First-principles data

- HfZr2Se6 (space group P-31m), P-31m order with 33% unlike pairs: rev-vdW-DF2 configurational energy relative to the ordered P-31m structure containing 67% unlike pairs -0.146 meV per atom
- In<sub>3</sub>Ga<sub>2</sub>N<sub>4</sub>As (space group I-4m2): PET-OMat-S (machine-learned potential) lowest optical phonon frequency at Γ (imaginary shown as negative) 41.99 cm^-1